PBEsol run on (NH4)6Sb4(SO4)3F12 [P3] (remark: of the electrons alone, at long wavelengths) finished: RI = 1.63, n_max − n_min = 0.0206
HSE06, on the structure from r2SCAN+rVV10, of the electrons alone, at long wavelengths run on monoclinic La4O4(O2)3 [C2/m, #12] finished: RI = 2.152, n_max − n_min = 0.668